DFT results

With PET-MAD-S 1.6 (machine-learned potential), we obtain for ordered Na₀.₅Li₀.₅CaSb₀.₂₅As₀.₂₅P₀.₅ (space group Pm) a conventional cell volume of 316.9 Å³, a number of atoms in the cell of 12 and a volume per atom of 26.41 Å³.
Calculations on BaTeS2O8 (space group C2/m) with r²SCAN yield a conventional cell volume (24 atoms) of 354.0 Å³.
Calculations on SrGe₂Si₂ (space group P3̄m1) with MACE-MPA-0 (machine-learned potential) yield a conventional cell volume (5 atoms) of 114.4 Å³.
Calculations on chalcostibite CuSbS2 (space group Pnma) with HSE06 yield a conventional cell volume (Z = 4) of 336.7 Å³ and a volume per atom of 21.04 Å³.
Calculations on LaIr (space group Cmcm) with PBEsol yield a conventional cell volume of 184.8 Å³ and a number of formula units Z of 4.
Calculations on L12-ordered Au₃Cu with PET-OMat-S (machine-learned potential) yield a conventional cell volume of 65.91 Å³ and a number of formula units Z of 1.
Calculations on B₂NAs (space group C2/m) with rVV10 yield a conventional cell volume (Z = 4) of 180.8 Å³.
Calculations on BaTeO₃ (barium tellurite) (space group R3m) with optB86b-vdW yield a conventional cell volume (hexagonal axes, Z = 3) of 255.0 Å³.